Computed values

compound, space group, method, HSE06 bulk modulus [GPa], elastic shear modulus μ at the HSE06 level [GPa], modulus of elasticity (HSE06) [GPa]
AlGeO3, "P-31m, trigonal", HSE06, 147.5, 78, 200
KLiTe, "P4/nmm, tetragonal", HSE06, 20.4, 13, 31